DFT results

orthorhombic Lu2BaO4 in Pnma, No. 62
functional: AMSET without the carriers' screening of phonons (r²SCAN's bands fitted to HSE06's, with spin-orbit coupling)
electron mobility at 900 K (AMSET): 5 cm2/V·s
maximum n-type power factor at 900 K (AMSET): 2.8 μW/(cm K²)
thermoelectric power from AMSET for 10¹⁹ electrons/cm³ at 900 K: -366 uV/K
ZT at optimal n-type doping (T = 900 K, assumed κL): 0.20
electron mobility μe at 900 K along the second-highest-mobility axis (AMSET): 3 cm2/V·s
electron POP scattering rate at 900 K (undoped crystal): 599.1 per ps

BiGa2S4 in P4/nnc
functional: AMSET without the carriers' screening of phonons (r²SCAN's bands fitted to HSE06's, with spin-orbit coupling)
electron mobility at 900 K (AMSET): 0.0 cm2/V·s
maximum n-type power factor at 900 K (AMSET): 0.9 μW/(cm K²)
thermoelectric power from AMSET for 10¹⁹ electrons/cm³ at 900 K: -521 uV/K
ZT at optimal n-type doping (T = 900 K, assumed κL): 0.08
electron mobility μe at 900 K along the second-highest-mobility axis (AMSET): 0.0 cm2/V·s
electron POP scattering rate at 900 K (undoped crystal): 729.5 per ps